DFT results

Within PBE, germanium-I is found to have a conventional cell volume (8 atoms) of 191.7 Å³ and a volume per atom of 23.96 Å³. Within r²SCAN, Hg₄Zn₂S₃Te₃ [No. 156] is found to have a conventional cell volume of 340.3 Å³ and a number of atoms in the cell of 12.